CrRh5 in Cmmm | OFR2 (remark: the magnetic order is undecided) | size of the spin polarisation at Fermi level 0.00 %